The As 3d5/2 core level of InGa3As4 (space group P-43m) was studied in HSE06, where its core-level-to-VBM binding energy difference equals 39.99 eV.

L12 Mn$_3$Sb (space group #221) (double counting: fixed, bands: pbesol, kelvin: 600) was studied in PBEsol+DMFT at 600 K with a fixed double counting, where its share of the density of states projected onto magnetic ions at the poorer gap edge in dynamical mean-field theory (0 if there is no gap or a wide band sets it) equals 0.00 % and its mean long-time local moment on manganese in dynamical mean-field theory equals 3.43 μB.

Within r²SCAN+rVV10, amorphous Sb$_{0.41}$Te$_{0.31}$Se$_{0.28}$ (remark: a learned potential made the glass) is found to have an electronic contribution to the dielectric constant of 16.3 and a static permittivity ε$_s$ of 44.6.

BaAg$_2$GeSe$_2$S$_2$ (space group #5) was studied in r²SCAN+rVV10, where its germanium electric field gradient (V$_{zz}$) equals 1.54 ×10²¹ V/m², its η of the EFG at Ge equals 0.32, its absolute value of eQV_zz/h at the germanium nucleus equals 7.30 MHz, its highest pure quadrupole resonance frequency of germanium equals 1.21 MHz, its selenium electric field gradient (V$_{zz}$) equals 28.7 ×10²¹ V/m² and its η of the EFG at Se equals 0.69.

Within r2SCAN, Ni2Cu2Ga (space group C2/m) is found to have a calculated VBM–CBM gap of 0.00 eV.

ZrO$_2$(001) [P4$_2$/nmc] contacted by MoN(10-10) [P6$_3$mc] was studied in r²SCAN+rVV10 with HSE06 band edges (remark: this method failed a lab check: a barrier's change between two metals on one substrate), where its Schottky barrier Φ$_n$ equals 1.38 eV and its Schottky barrier Φ$_p$ equals 4.31 eV.

Within r²SCAN+rVV10, C$_9$H$_7$BrCl$_3$N$_3$ (space group #4) is found to have a minimum C–H interatomic distance of 1.08 Å, a minimum C–N interatomic distance of 1.32 Å, a N–N nearest-neighbor distance of 1.35 Å, a C–C nearest-neighbor distance of 1.37 Å, a minimum C–Cl interatomic distance of 1.78 Å and a minimum C–Br interatomic distance of 1.86 Å.

MnTiVSe$_4$ (space group #8) was studied in r2SCAN (remark: without LO-TO splitting), where its ω$_{max}$(Γ) equals 313 cm^-1.

Holes in the valence band of La(CO$_3$)F (space group #189) was studied in r²SCAN + SOC, where its S at carrier concentration 1e+18 cm⁻³ and T = 600 K equals 830 μV K⁻¹, its S at carrier concentration 1e+19 cm⁻³ and T = 600 K equals 632 μV K⁻¹, its S at carrier concentration 1e+20 cm⁻³ and T = 600 K equals 434 μV K⁻¹ and its S at carrier concentration 1e+21 cm⁻³ and T = 600 K equals 234 μV K⁻¹.

Rh$_3$Te$_4$ (space group #12) was studied in r2SCAN, where its perceptual lightness L* equals 76, its CIELAB a* equals 2, its b* value equals 4 and its CIELAB chroma equals 5.

Within r2SCAN, RbLiTeBr$_4$Cl$_2$ (space group #5) (remark: without LO-TO splitting) is found to have an ω$_{max}$(Γ) of 278 cm^-1.

Within r²SCAN+U, NaMnCm3Ti3O12 (space group P1) is found to have an absolute local spin moment on Mn including SOC of 4.08 μB and a size of the spin moment μ$_S$ per curium atom with spin-orbit interaction included of 6.19 μB.

Within r2SCAN, Pt$_{12}$Ga$_3$Sn (space group #123) is found to have a Pt 5d projected DOS at the Fermi level (states/eV per Pt atom) of 0.71, a Ga 4s projected DOS at the Fermi level (states/eV per Ga atom) of 0.020, a Ga 4p projected DOS at the Fermi level (states/eV per Ga atom) of 0.021, a Sn 5s projected DOS at the Fermi level (states/eV per Sn atom) of 0.007 and a Sn 5p projected DOS at the Fermi level (states/eV per Sn atom) of 0.023.

Within HSE06, MgFe$_3$Cr$_8$O$_{16}$ (space group #115) is found to have a calculated VBM–CBM gap of 2.75 eV.

Rh2CuGa (space group Fm-3m) was studied in r2SCAN, where its imaginary part of the interband dielectric function at 0.5 eV equals 27, its imaginary part of the interband dielectric function at 0.75 eV equals 34, its imaginary part of the interband dielectric function at 1 eV equals 24, its imaginary part of the interband dielectric function at 1.25 eV equals 17, its imaginary part of the interband dielectric function at 1.5 eV equals 16 and its imaginary part of the interband dielectric function at 2 eV equals 18.

Within r2SCAN, MnCu4Zn (space group P4/mmm) is found to have a manganese electric field gradient (V$_{zz}$) of -0.18 ×10²¹ V/m², a η of the EFG at Mn of 0.00, an absolute value of eQV_zz/h at the manganese nucleus of 1.44 MHz, a highest pure quadrupole resonance frequency of manganese of 0.433 MHz, a zinc electric field gradient (V$_{zz}$) of -0.93 ×10²¹ V/m² and a η of the EFG at Zn of 0.00.